First-principles data

formula, space group, functional, result
CuO, "P4_2/mmc, tetragonal", DFT-PBEsol, volume of the unit cell (Z = 2) 42.84 Å³
Ru2ZnSn, "P6_3/mmc, hexagonal", r2SCAN+rVV10, conventional cell volume (8 atoms) 129.3 Å³; volume per atom 16.16 Å³
Au2HPS4, "P1, triclinic", r2SCAN+SOC, unit cell volume 191.8 Å³; number of formula units Z 1; volume per atom 23.98 Å³
NbMo2, "P-3m1, trigonal", PET-OMat-S (machine-learned potential), unit cell volume (Z = 1) 49.57 Å³; volume per atom 16.52 Å³